At the HSE06 hybrid DFT level, Ba2Cu2CoAmO7 (Pmmm) shows a computed band gap in one spin channel of 2.35 eV. According to r2SCAN meta-GGA, Mg6ZnIn2 (No. 189) has a Zn 3d orbital occupancy per atom of 10, a centre of gravity of the occupied Zn 3d states with respect to the Fermi energy of -7.59 eV, an In 5s orbital occupancy per atom of 1.6, a centre of gravity of the occupied In 5s states with respect to the Fermi energy of -5.65 eV, an In 5p orbital occupancy per atom of 3.5 and a centre of gravity of the occupied In 5p states with respect to the Fermi energy of -2.55 eV. According to r2SCAN meta-GGA, K2Ba2Bi2WTeO12 (No. 10) has a mean atomic volume of 15.2 Å^3/atom. At the r²SCAN with HSE06 band edges level, Cu on In's site in chalcopyrite CuInS2 (I-42d) (in the growth that favours it most) shows a formation energy (charge -2, Fermi level at VBM) of 2.25 eV. At the r²SCAN+U level, CsNiNbO2F4 (C2) shows a formation energy relative to the convex hull of 2 meV/atom and a ρ_calc of 4.50 g/cm3. According to HSE06 with spin–orbit coupling, p-type transport in cadmium metagermanate ilmenite (No. 148) has a thermoelectric power at 300 K and a carrier density of 1e+18 cm⁻³ of 805 μV K⁻¹, a thermoelectric power at 300 K and a carrier density of 1e+19 cm⁻³ of 607 μV K⁻¹, a thermoelectric power at 300 K and a carrier density of 1e+20 cm⁻³ of 409 μV K⁻¹ and a thermoelectric power at 300 K and a carrier density of 1e+21 cm⁻³ of 219 μV K⁻¹. At the SevenNet-0 (machine-learned potential) level, TaNbRu4Ir2 (No. 139) shows a frequency of the lowest Γ-point optical mode (negative values denote imaginary frequencies) of 59.10 cm-1. According to r²SCAN+rVV10, Ba2AuSe (No. 59) has a 11 component of the elastic stiffness tensor in Voigt notation of 52.6 GPa, a 12 component of the elastic stiffness tensor in Voigt notation of 12.4 GPa, a 13 component of the elastic stiffness tensor in Voigt notation of 33.4 GPa, a 22 component of the elastic stiffness tensor in Voigt notation of 76.7 GPa, a 23 component of the elastic stiffness tensor in Voigt notation of 16.6 GPa and a 33 component of the elastic stiffness tensor in Voigt notation of 55.2 GPa. At the AM05 level, CaPdAlSi2 (I-4m2) shows a density of states N(E) averaged over approximately EF ± 0.4 eV of 0.213 states/eV per atom. According to r2SCAN meta-GGA, FeCoIrAl (No. 216) has a ħω_p of 5.19 eV, an rms electron group velocity at EF of 9.28 ×10⁵ m/s, a ρ·λ of 17.4 ×10⁻¹⁶ Ω m² and a spin polarisation of the current of 100 %. At the HSE06 hybrid DFT level, fluorine at the oxygen position paired with fluorine at the oxygen position in bixbyite scandium sesquioxide shows a binding energy of the complex (positive if bound) for Fermi level at the host's own trapped hole's level of -0.24 eV, a binding energy of the complex (positive if bound) for EF at midgap of -0.24 eV, a binding energy of the complex (positive if bound) for EF at the CBM of 0.02 eV and a binding energy of the complex (positive if bound) for neutral pair from neutral constituents of 0.30 eV. According to r2SCAN meta-GGA, LaIrSiO (No. 129) has a mean atomic volume of 16.5 Å^3/atom.